{"compound": "YNiHgGe2", "space_group": "I-4m2, tetragonal", "method": "PBEsol+DMFT", "electronic heat capacity coefficient γ [mJ/(mol K²)]": 3.500}
{"compound": "Ti4AlSi7", "space_group": "I-4m2", "method": "DFT (r2SCAN)", "energy above hull [meV/atom]": 0.0, "cohesive energy [eV/atom]": 5.14, "states at Fermi level [per eV per atom]": 0.27, "unenhanced Sommerfeld coefficient [mJ/(mol K²)]": 7.6, "density [g/cm³]": 4.00}
{"compound": "Re2MoS4Se2", "space_group": "P-6m2, hexagonal", "method": "PBEsol+DMFT", "electronic heat capacity coefficient γ [mJ/(mol K²)]": 15.561}
{"compound": "Sc4TiO8", "space_group": "Amm2, orthorhombic", "method": "r²SCAN, harmonic", "ratio of the lowest phonon gap's upper edge to its lower (1 if there is no gap) by r2SCAN": 1, "zero-point energy by r2SCAN [meV per atom]": 71.0, "vibrational entropy at 298 K by r2SCAN [J/(mol K)]": 214}